Simulation summary

crystal, symmetry, method, result
Ba₂H₂O₃, #12, DFT (r2SCAN), O–H nearest-neighbor distance 1.00 angstrom; Ba–O nearest-neighbor distance 2.67 angstrom
CaMgAu2Zn2, P-3m1, DFT (r2SCAN), Au–Zn nearest-neighbor distance 2.58 angstrom; Mg–Zn nearest-neighbor distance 2.92 angstrom; Ca–Au nearest-neighbor distance 3.23 angstrom
CuGaLa₃Se₇, #173, r²SCAN+rVV10, Cu–Se nearest-neighbor distance 2.35 angstrom; Ga–Se nearest-neighbor distance 2.36 angstrom; La–Se nearest-neighbor distance 3.00 angstrom
sodium iron double molybdate, #15, r²SCAN+U, Mo–O nearest-neighbor distance 1.72 angstrom; Fe–O nearest-neighbor distance 1.98 angstrom; Na–O nearest-neighbor distance 2.38 angstrom
Y2Pd5Ga3, Cmc21, DFT (r2SCAN), Pd–Ga nearest-neighbor distance 2.47 angstrom; Y–Pd nearest-neighbor distance 2.89 angstrom; Y–Ga nearest-neighbor distance 2.92 angstrom
LaMgAu2Ga, I-4m2, DFT (r2SCAN), Au–Ga nearest-neighbor distance 2.69 angstrom; Mg–Au nearest-neighbor distance 2.69 angstrom; La–Au nearest-neighbor distance 3.30 angstrom
Cu2GeTe3, Fdd2, r²SCAN+rVV10, Cu–Te nearest-neighbor distance 2.53 angstrom; Ge–Te nearest-neighbor distance 2.60 angstrom
cesium tetragermanate, #176, DFT (r2SCAN), Ge–O nearest-neighbor distance 1.72 angstrom; Cs–O nearest-neighbor distance 3.05 angstrom
C4H13Na5O16P2, C2/c, r²SCAN+rVV10, H–O nearest-neighbor distance 0.98 angstrom; H–C nearest-neighbor distance 1.09 angstrom; C–O nearest-neighbor distance 1.26 angstrom; P–O nearest-neighbor distance 1.50 angstrom; Na–O nearest-neighbor distance 2.26 angstrom
AgAlCl₆Mg, #163, DFT (r2SCAN), Al–Cl nearest-neighbor distance 2.34 angstrom; Mg–Cl nearest-neighbor distance 2.49 angstrom; Ag–Cl nearest-neighbor distance 2.77 angstrom
AsIMg₂, #166, r²SCAN+rVV10, Mg–As nearest-neighbor distance 2.65 angstrom; Mg–I nearest-neighbor distance 3.24 angstrom
Au₂CuF₁₂, #15, DFT (r2SCAN), Au–F nearest-neighbor distance 1.88 angstrom; Cu–F nearest-neighbor distance 1.92 angstrom
AgCa₂Si₃, #69, DFT (r2SCAN), shortest Si–Si distance 2.32 angstrom; Ag–Si nearest-neighbor distance 2.45 angstrom; Ca–Si nearest-neighbor distance 3.16 angstrom; Ca–Ag nearest-neighbor distance 3.23 angstrom
Nd2SiO5, P21/c, DFT (r2SCAN), Si–O nearest-neighbor distance 1.60 angstrom; Nd–O nearest-neighbor distance 2.35 angstrom
Ir₃Rh₇, #12, DFT (r2SCAN), Rh–Ir nearest-neighbor distance 2.67 angstrom; shortest Rh–Rh distance 2.69 angstrom
CsKSSe₂Si, #12, r²SCAN+rVV10, Si–S nearest-neighbor distance 2.21 angstrom; Si–Se nearest-neighbor distance 2.21 angstrom; K–Se nearest-neighbor distance 3.25 angstrom; Cs–Se nearest-neighbor distance 3.56 angstrom